crystal  space group  system  method  result
rhombohedral Na2OsCl6  R-3  -1% biaxial strain parallel to (0001)  HSE12s  magnetic moment 0.22 μ_B/atom
monoclinic RbAuSiS3  C2/m  -  r2SCAN+rVV10  effective mass of holes in the b direction 0.82 m₀; m_h* (13° from a) 1.0 m₀; effective hole mass along a direction tilted 13° from the normal to the a–b plane 1.3 m₀
tetragonal CaMg2Ag  P4/nmm  -  DFT-r2SCAN  partial DOS of Ca 3d states at E_F per eV and Ca atom 0.60; partial DOS of Ag 4d states at E_F per eV and Ag atom 0.029
orthorhombic Nb2V3B6  Cmmm  -  DFT-r2SCAN  interband contribution to ε_2 at 3 eV 16; interband contribution to ε_2 at 5 eV 11
orthorhombic TlCuHfSe3  Cmcm  valence-band holes  HSE06 + spin-orbit coupling  600 K Seebeck coefficient when doped to 1e+18 carriers per cubic centimeter 564 μV K⁻¹; 600 K Seebeck coefficient when doped to 1e+19 carriers per cubic centimeter 366 μV K⁻¹; 600 K Seebeck coefficient when doped to 1e+20 carriers per cubic centimeter 174 μV K⁻¹; 600 K Seebeck coefficient when doped to 1e+21 carriers per cubic centimeter 56 μV K⁻¹
clinopyroxene CaCoGe2O6  -  temp. 300 K  r2SCAN+U  κ_L along a 5.1 W m-1 K-1; lattice thermal conductivity κ_l in the b direction 4.0 W m-1 K-1; LTC along the c-axis 6.5 W m-1 K-1
cubic Fr2NaCeF6  Fm-3m  -  DFT-HSE06  magnitude of the largest Ce magnetic moment within atomic spheres 0.93 Bohr magnetons
orthorhombic Mg2CdSe2Te  Cmc2_1  -  DFT-HSE06  calculated bandgap 2.77 eV